compound, symmetry, case, theory, remark, result
P₃N₃Br₃F₃, Cmc2₁, -, r²SCAN+rVV10 shifted to the HSE06 gap, -, RI (long-wavelength limit) 1.70; ε∞ 2.91; n(589 nm) 1.73; Δn(λ → ∞) 0.015; birefringence at 589 nm 0.016; νd 45
Ni₂LaBaGe₄, Amm2, -, r²SCAN, -, D(EF) 0.47 per eV per atom
La₄₀O₆₀ glass, -, "manganese substitutional on lanthanum (MnLa), mean across sites", HSE, this method missed its lab check; a learned potential made the glass, "vertical defect level above Ev, charge state +2 to +1 2.51 eV; EC − Et, vertical transition +2 → +1 2.24 eV; vertical defect level above Ev, charge state +1 to 0 3.53 eV; EC − Et, vertical transition +1 → 0 1.23 eV; vertical defect level above Ev, charge state 0 to -1 4.42 eV; EC − Et, vertical transition 0 → -1 0.34 eV"
GeSCl₂, Pna2₁, -, HSE, -, volume 36.2 Å³ per atom
Cu2Au4Zn5, P2/m, -, r²SCAN, -, real part of the dielectric function at 633 nm -8.9; imaginary part of the dielectric function at 633 nm 17
La4Ga2Ge5, P2/m, -, r²SCAN, -, zz component of the Ga electric-field-gradient tensor in its principal axis system 3.03 ×10²¹ V/m²; Ga-site field-gradient asymmetry parameter 0.52; size of the Ga NMR quadrupolar coupling CQ 12.5 MHz; highest ν_NQR(Ga) 6.54 MHz
(100) ZnAs surface, Pbca, "top layer As, then Zn", r²SCAN, -, azimuthally averaged tensile surface stress 0.9 N/m
GaIn₂TlBr₄, P2/m, -, r²SCAN+rVV10, -, electron mass parallel to the b-axis 0.27 mₑ; electron m* at 3° relative to [101] 0.31 mₑ; electron m* at 2° relative to [10−1] 0.35 mₑ
PtHf₂Se₄Te₂, -, "neutral tellurium-on-selenium antisite defect (TeSe) (site 2 of 4) in a sheet, supercell of 27 atoms", WC, -, valence band maximum below the vacuum level 4.82 eV
BaSb₂Cl₁₂, P1, -, r²SCAN+rVV10, -, E above hull 3 meV atom⁻¹; crystal binding energy relative to isolated atoms 2.90 eV per atom; ρ_calc 3.17 g/cm^3; ΔHf (incl. SOC) -1.325 eV per atom
In₂SnSe₂Te₂, R3m, -, r²SCAN+rVV10, -, lowest zone-center optical phonon frequency (negative if imaginary) 29.62 cm^-1
AgMgY₃, Cmcm, -, r²SCAN, -, average net Bader charge per Y atom 1.00 e; average net Bader charge per Mg atom -0.61 e; average net Bader charge per Ag atom -2.13 e
CdAgNa₂Br₆, P1, -, r²SCAN+rVV10, -, magnetic moment 0.00 μB/atom
Al₄RhCo₃, P4/mmm, -, r²SCAN, -, avg. Im ε_inter for λ from 800 to 2500 nm 25
TlHoGeBr6, P312, -, r²SCAN+rVV10, 4f levels left out, E above hull 28 meV atom⁻¹; ρ_calc 4.93 g/cm^3; ΔHf (incl. SOC) -1.314 eV per atom
LiHg2InSe2S2, P-4, -, r²SCAN, -, harmonic average of the effective mass of holes over crystal directions 0.343 mₑ
Ce2UPu3P6, C2/m, -, r²SCAN, -, density of states at the Fermi level with spin-orbit coupling 0.97 per eV per atom
Mg3Al2N4, C2/c, -, r²SCAN, -, B/G 1.56; vl 9.10 km/s; transverse sound velocity 5.35 km/s; average sound speed v_avg 5.93 km/s; θ_Debye 799 K; minimum lattice thermal conductivity 2.3 W/m·K
CdCu₂SiSeS₃, Cm, temp. 300 K, r²SCAN, -, percentage ratio of third-order to harmonic forces under classical thermal sampling 21; percentage contribution of four-phonon processes to the scattering of heat-carrying phonons 16; coherences' conductivity κC as a percentage of total lattice thermal conductivity 3
AlBN₂, P2₁/m, -, r²SCAN+rVV10, -, DOS within ~0.2 eV of EF 0.165 states/eV per atom
4H-SiC, -, pair made of a phosphorus substitutional on carbon and a vanadium substitutional on silicon, r²SCAN, at or just beyond a band edge in HSE06, acceptor ionization energy (0/-) 2.83 eV
"Cu(100)/Ir(100) stack, fit 2", -, -, r²SCAN+rVV10, -, work of interfacial separation 4.42 J/m²; smallest cross-interface atomic separation 2.41 Å; contact potential difference Φ(Cu) − Φ(Ir) -1.15 eV
Nb3WMo4, P4/mmm, -, PET-MAD-S 1.6 (machine-learned potential), -, Voigt–Reuss–Hill shear modulus 75.12 GPa; Hill Young's modulus EH 195.9 GPa; elastic stiffness coefficient c11 305.0 GPa; elastic stiffness coefficient c12 100.3 GPa; elastic stiffness coefficient c13 98.36 GPa; elastic stiffness coefficient c33 297.2 GPa
YLa₂Sb₃, P-3m1, -, r²SCAN+rVV10, -, shear modulus G 35.1 GPa; E 88.1 GPa; Poisson's ratio ν 0.25; ρ_calc 6.14 g/cm^3; bulk modulus (K) 59.7 GPa; universal anisotropy factor AU 1.4
Bi₃LaSr₃, P2₁3, -, r²SCAN+rVV10, -, volume 36.1 Å³ per atom
AlN, -, scandium-hydrogen pair (Sc_Al–Hᵢ), HSE, -, Eb (energy released on pairing) for Fermi level at the valence band maximum 0.47 eV; Eb (energy released on pairing) for Fermi level in the middle of the gap 0.47 eV; Eb (energy released on pairing) for Fermi level at the conduction band minimum 0.52 eV; Eb (energy released on pairing) for neutral pair from neutral constituents 0.20 eV
Fm-3m Rh(100) on R-3m RbNdO2(10-14), -, -, r²SCAN+rVV10 with HSE06 band edges, this method failed a lab check: a barrier's change between two metals on one substrate; 4f levels left out, n-type Schottky barrier 2.06 eV; p-type Schottky barrier 2.73 eV
(100) AlInSr₂S₅ surface, Cmc2₁, "top layer AlInSr2S5, then AlInSr2S5, from the bulk band edges", r²SCAN, -, E_vac − E_CBM 3.05 eV
Ga₂Co₂₁B₆, Fm-3m, "carbon substitutional on boron (CB), 1/6 substitution", HSE, "doubtful: the cells may be in different spin or electronic states, so their differences needn't come from the stated change", DOS within ~0.4 eV of EF 0.290 states/eV per atom; spin polarisation near the Fermi level -14.20 %; net spin magnetisation per cell 31.07 μ_B; largest local magnetic moment (spin contribution) 2.150 μ_B
CdS(0001) with a W overlayer, -, -, r²SCAN, -, areal energy density of the interface 1.35 J/m²
K₂GeO₂, P-1, -, r²SCAN, -, heat of formation -1.59 eV per atom
NiLaF₇, P2₁/c, -, r²SCAN+U, -, E above hull 0.0 meV atom⁻¹; ρ_calc 4.32 g/cm^3